PtCs2Br6 [Fm-3m] by DFT-PBE -> total spin moment per formula unit 0.00 μB
Sn5TiO12 [P-42_1m] by hybrid DFT (HSE06) -> net magnetic moment 0.00 μB per formula unit